First-principles data

| compound | symmetry | system | method | remark | result |
|---|---|---|---|---|---|
| monoclinic hafnium(IV) oxide | P2_1/c | substitutional Zr impurity at the Hf site next to a substitutional Lu impurity at the Hf site | DFT-r2SCAN | - | pairing energy (> 0 is attractive) for (Lu_Hf–Zr_Hf)[−1] formed from Lu_Hf[−1] + Zr_Hf[0] 0.02 eV |
| indium gallium zinc oxide | P2/m | substitutional N impurity at the O site next to a substitutional Mg impurity at the Zn site, ordered alloy phase | PBE0 | Mg_Zn–N_O(+4) has rearranged away from the named sites; Mg_Zn–N_O(+4) may not be converged; N_O(+4) may not be converged | pairing energy (> 0 is attractive) for (Mg_Zn–N_O)[+4] formed from Mg_Zn[0] + N_O[+4] -0.67 eV |